{"formula": "SnCd3STe3", "sg": "Pm", "xc": "GGA-PBEsol", "lowest ω_opt(Γ) (< 0 if imaginary) [cm^-1]": 24.94}
{"formula": "AgCuMgSnTe4", "sg": "I-4", "case": "+2% uniaxial strain along [001]", "xc": "MACE-MPA-0 (machine-learned potential)", "lowest ω_opt(Γ) (< 0 if imaginary) [cm^-1]": 38.91}
{"formula": "NbWSi", "sg": "Fmmm", "xc": "PET-OMat-S (machine-learned potential)", "GH [GPa]": 123.0, "VRH Young's modulus [GPa]": 313.8, "polycrystalline Poisson's ratio ν (Hill average)": 0.275, "polycrystalline P-wave velocity [km s⁻¹]": 6.040, "polycrystalline shear wave velocity [km s⁻¹]": 3.362, "Debye temperature derived from elastic moduli [K]": 447.0}
{"formula": "Ta2WRh", "sg": "P4/mmm", "xc": "r²SCAN", "ρλ product along the least favorable axis [×10⁻¹⁶ Ω m²]": 10.4}